DFT results

[HSE] ZnSiAsP (I212121), O_P: transition level above valence band (+1/-1) = 1.38 eV, transition level below conduction band (+1/-1) = 0.44 eV
[DD-RSH-CAM] SrLa2S2F4 (I4/mmm), V_F: transition level above valence band (+1/0) = 3.50 eV, transition level below conduction band (+1/0) = 0.04 eV
[r2SCAN with HSE06 band edges] IrSiS (P21/c), P_S: transition level above valence band (0/-1) = 0.21 eV, transition level below conduction band (0/-1) = 1.61 eV
[HSE] K2NiF4-type Ba2ZrO4, N_O, 4c (0, 0.5, 0): transition level above valence band (0/-1) = 1.82 eV, transition level below conduction band (0/-1) = 2.78 eV
[r²SCAN] alpha-quartz SiO2, Ga_Si–S_O pair (remark: Ga_Si–S_O(+3) has rearranged away from the named sites; Ga_Si–S_O(+3) may not be converged): transition level above valence band (+3/+2) = -0.33 eV
[r2SCAN with HSE06 band edges] olivine-type Mg2SiS4 (Pnma), F_S, 4c (0.41, 0.25, 0.26): transition level above valence band (+1/-1) = 2.73 eV, transition level below conduction band (+1/-1) = 1.30 eV
[HSE] TbSF (P4/nmm), F_S (remark: 4f levels left out): transition level above valence band (+1/0) = 2.15 eV, transition level below conduction band (+1/0) = 0.02 eV
[r2SCAN with HSE06 band edges] CuBS2 (I-42d), B on S's site: transition level above valence band (-1/-3) = 2.49 eV, transition level below conduction band (-1/-3) = 0.28 eV
[HSE] BaV2O6 (C222), O vacancy, site 8l at 0.17 0.0 0.7 (remark: further charges may be stable): transition level above valence band (+2/+1) = 2.85 eV, transition level below conduction band (+2/+1) = 1.50 eV
[r2SCAN with HSE06 band edges] tetragonal SiS2, H_i: transition level above valence band (+1/-1) = 2.59 eV, transition level below conduction band (+1/-1) = 1.62 eV
[HSE] NaLi3SiO4 (I41/a), N_O, 16f site, fractional coordinates 0.05, 0.42, 0.7: transition level above valence band (+1/0) = 1.47 eV, transition level below conduction band (+1/0) = 5.01 eV, transition level above valence band (0/-1) = 3.12 eV, transition level below conduction band (0/-1) = 3.35 eV
[r2SCAN with HSE06 band edges] tetragonal zircon BiVO4 (I41/amd), interstitial H (remark: further charges may be stable): transition level above valence band (+1/0) = 2.76 eV, transition level below conduction band (+1/0) = 0.98 eV
[r²SCAN] tellurium-oxygen glass (33.3 at.% Te and 66.7 at.% O), Cl_i, site-averaged (remark: the same calculation in HSE06 failed its lab check; a learned potential made the glass): transition level above valence band (+1/0) = 1.43 eV, transition level above valence band (0/-1) = 0.23 eV, transition level above valence band (+1/-1) = 0.83 eV
[r2SCAN with HSE06 band edges] BaHf(PO4)2 (P-3m1), F_O, Wyckoff position 2d (1/3, 2/3, 0.06) (remark: The perfect crystal gains by a distortion that a defect or a carrier set off in another calculation, so it is probably unstable at 0 K, and these numbers are for the undistorted form): transition level above valence band (+1/-1) = 4.48 eV, transition level below conduction band (+1/-1) = 1.78 eV
[r2SCAN with HSE06 band edges] Ti2Ni2GaSb (I-42d), V_Sb (remark: further charges may be stable): transition level above valence band (+1/0) = 0.49 eV, transition level below conduction band (+1/0) = 0.22 eV
[r2SCAN with HSE06 band edges] MgSn2O5 (Cmcm), Mg_i (remark: further charges may be stable): transition level above valence band (+2/+1) = 3.41 eV, transition level below conduction band (+2/+1) = 0.19 eV, transition level above valence band (+1/0) = 3.55 eV, transition level below conduction band (+1/0) = 0.05 eV
[HSE] lanthanum-hafnium-oxygen glass (18.2 at.% La, 18.2 at.% Hf and 63.6 at.% O), Ti_Hf, site-averaged (remark: this method failed its lab check; a learned potential made the glass; the carrier often lies away from the defect): transition level above valence band (-1/-2) = 4.83 eV, transition level below conduction band (-1/-2) = 0.50 eV
[r2SCAN+rVV10 with HSE06 band edges] Cd4SeS3 (Pmn21), S on Cd's site, site 2a at 0 0.82 0.48: transition level above valence band (+2/+1) = 0.23 eV, transition level below conduction band (+2/+1) = 1.81 eV, transition level above valence band (+1/0) = 0.54 eV, transition level below conduction band (+1/0) = 1.50 eV, transition level above valence band (0/-1) = 1.57 eV, transition level below conduction band (0/-1) = 0.47 eV
[HSE] PdGeO4 (C2/m), Ge_i: transition level above valence band (+4/+3) = 1.72 eV, transition level below conduction band (+4/+3) = 1.39 eV
[r2SCAN+rVV10 with HSE06 band edges] příbramite (CuSbSe2) (Pnma), Sb_Cu (remark: further charges may be stable): transition level above valence band (+2/+1) = 1.17 eV, transition level below conduction band (+2/+1) = 0.04 eV, transition level above valence band (+1/0) = 1.20 eV, transition level below conduction band (+1/0) = 0.01 eV
[r2SCAN with HSE06 band edges] anti-ReO3 Cu3N, Cd_Cu (remark: further charges may be stable): transition level above valence band (+1/-1) = 0.80 eV
[HSE] ScOCl (Pmmn), F_O (remark: further charges may be stable): transition level above valence band (+1/-1) = 5.22 eV, transition level below conduction band (+1/-1) = 0.78 eV
[r2SCAN with HSE06 band edges] AgZn2GaSe4 (I-42m), Zn on Ga's site (remark: further charges may be stable): transition level above valence band (0/-1) = 0.19 eV, transition level below conduction band (0/-1) = 1.65 eV
[HSE] Ti2Ru3As2 (R3m), Se on As's site, site 3a at 0 0 0.74 (remark: further charges may be stable): transition level above valence band (+1/0) = 0.89 eV, transition level below conduction band (+1/0) = 0.00 eV
[r2SCAN with HSE06 band edges] Zn3BeSe4 (I-42m), vanadium on the Zn site, 4d site at (0, 0.5, 0.25): transition level above valence band (+1/0) = 1.49 eV, transition level below conduction band (+1/0) = 1.49 eV
[HSE] gurimite (Ba3V2O8), Pm_Ba, 6c (0, 0, 0.21) (remark: 4f levels left out): transition level above valence band (+1/0) = 4.09 eV, transition level below conduction band (+1/0) = 1.30 eV, transition level above valence band (0/-1) = 4.97 eV, transition level below conduction band (0/-1) = 0.41 eV
[HSE] CsGaSe3 (P21/c), Cl_Se, 4e site (0.5, 0.67, 0.69): transition level above valence band (+1/-1) = 1.22 eV, transition level below conduction band (+1/-1) = 1.51 eV
[r²SCAN] monoclinic HfO2 (P21/c), C on O's site next to S on O's site (remark: C_O–S_O(+6) may not be converged; C_O–S_O(+4) may not be converged; a level of C_O–S_O may be missing): transition level above valence band (+6/+4) = 1.44 eV
[r2SCAN with HSE06 band edges] La3GaO6 (Cmc21), interstitial La: transition level above valence band (+3/+1) = 2.96 eV, transition level below conduction band (+3/+1) = 2.52 eV
[HSE] BaMg(CO3)2 (R-3c), vanadium on the Mg site: transition level above valence band (-1/-3) = 6.24 eV, transition level below conduction band (-1/-3) = 0.03 eV
[PBE0] monoclinic Ga2O3, N_O–V_Ga pair (remark: N_O–v_Ga(+1) can rearrange into a lower defect; N_O–v_Ga can rearrange into a lower defect): transition level above valence band (+3/+1) = 2.51 eV, transition level above valence band (+1/-3) = 3.39 eV
[HSE] Sn5W8O22 (P63/m), S on O's site, site 2a at 0 0 0.25: transition level above valence band (+2/0) = 0.27 eV, transition level below conduction band (+2/0) = 2.09 eV